(001) tetragonal FeMn₂Pt₅ surface (P4/mmm, #123) by r2SCAN -> γ_surf 1.95 J/m2
(112̄0) trigonal AsKO₆Se surface (P312, #149), 9.7 Å film by MS-B86bl (remark: doubtful: it includes the strain energy of another functional's geometry) -> γ_surf 0.30 J/m2
(010) orthorhombic MgSe₃Sr₂ surface (Cmc2₁, #36) by r2SCAN+rVV10 -> γ_surf 0.43 J/m2
MnCo5 (P4/mmm), (110) surface, 5.2 Å film by HSE06 (remark: doubtful: it includes the strain energy of another functional's geometry) -> γ_surf 1.11 J/m2
ScRh3B (Pm-3m), (110) surface, ending in half a plane of Rh over ScRhB by r2SCAN -> γ_surf 2.27 J/m2
(010) monoclinic ordered Hf₀.₂₅Zr₀.₅Ti₀.₂₅N surface (C2/m, #12), 7.9 Å film by r2SCAN+D3(BJ) (remark: doubtful: it includes the strain energy of another functional's geometry) -> γ_surf 3.23 J/m2
(011̄) triclinic Ag₈CdGa₆Mg₁₆PbS₃₂ surface (P1, #1) by r2SCAN (remark: may be polar) -> γ_surf 0.53 J/m2
(010) orthorhombic Ag₅Ba₆Pd surface (Cmmm, #65), 16.7 Å film by MACE-MPA-0 (machine-learned potential) -> γ_surf 0.34 J/m2
(311) cubic Mo₄Se₈Si surface (F4̄3m, #216) by r2SCAN+rVV10 -> γ_surf 0.76 J/m2
Mg3CdTe4 (P-43m), (110) surface by r2SCAN+rVV10 -> γ_surf 0.45 J/m2
(011) monoclinic ordered Ga₀.₅Al₀.₅SiCN surface (Pm, #6) by r2SCAN -> γ_surf 2.46 J/m2
(0001) trigonal SSb surface (P3̄m1, #164), top layer S, then Sb, S, Sb, S and Sb by r2SCAN+rVV10 -> γ_surf 0.15 J/m2
(0001) rhombohedral Ge₂Ni₃ surface (R3̄m, #166), 12.2 Å film by SG4 (remark: doubtful: it includes the strain energy of another functional's geometry) -> γ_surf 1.65 J/m2
(100) tetragonal Ir₃Rh surface (I4/mmm, #139), 9.5 Å film by BLYP (remark: doubtful: it includes the strain energy of another functional's geometry) -> γ_surf 2.25 J/m2
(112̄1) hexagonal Al₈Re₃Sc surface (P6/mmm, #191) by r2SCAN -> γ_surf 1.37 J/m2
(241) monoclinic BiKNa₁₁Nb₃O₁₆ surface (C2, #5) by r2SCAN (remark: may be polar) -> γ_surf 0.87 J/m2
(210) orthorhombic BaCu₂S₂ surface (Pnma, #62), top layer Cu, then Cu and Ba by r2SCAN -> γ_surf 0.52 J/m2
(110) cubic CdMgPt surface (F4̄3m, #216) by r2SCAN -> γ_surf 0.91 J/m2
(001) orthorhombic La₂N₃Ni surface (Immm, #71) by r2SCAN -> γ_surf 1.07 J/m2
(114) tetragonal AgCaPd₂ surface (I4/mmm, #139) by PBEsol -> γ_surf 1.00 J/m2
(102) orthorhombic PbCdO₃·H₂O surface (Amm2, #38) by r2SCAN -> γ_surf 0.73 J/m2
RbAlTi3O8 (Cm), (20-1) surface by r2SCAN -> γ_surf 0.59 J/m2
Ni11GaGe4Si2O24 (P-3m1), (10-10) surface by r2SCAN -> γ_surf 1.58 J/m2
Cs2PbF2Cl2 (I4/mmm), (100) surface, 12.2 Å film by r2SCAN+SOC (remark: doubtful: it includes the strain energy of another functional's geometry) -> γ_surf 0.21 J/m2
(001) tetragonal BeP₂Si surface (P4̄m2, #115) by r2SCAN -> γ_surf 1.30 J/m2
(112̄8) hexagonal tungsten sulfide selenide surface (P6̄m2, #187) by r2SCAN+rVV10 -> γ_surf 1.20 J/m2
TlZr2O2 (I4/mmm), (105) surface by r2SCAN -> γ_surf 1.16 J/m2
(100) half-Heusler NiSbY surface, no spin by r2SCAN (remark: may be polar) -> γ_surf 1.31 J/m2
K5ThF9 (Cmc21), (011) surface by r2SCAN+rVV10 -> γ_surf 0.46 J/m2
MnFe3 (P63/mmc), (0001) surface, 3.9 Å film by r2SCAN -> γ_surf 1.94 J/m2
(110) tetragonal Au₃MgZr₂ surface (P4/mmm, #123), 8.7 Å film by EAM (force field) -> γ_surf 1.05 J/m2
(101) tetragonal AlPb₂Ti₅ surface (I4/mcm, #140), 11.6 Å film by PBEsol -> γ_surf 1.71 J/m2